DFT results

Within r2SCAN+rVV10, Y3AsTe2 (P-3m1) is found to have a mean energy of the filled tellurium 5s states measured from the Fermi level of -12.88 eV, a n(Te 5p) per atom summed over filled states of 4.5 and a mean energy of the filled tellurium 5p states measured from the Fermi level of -4.55 eV.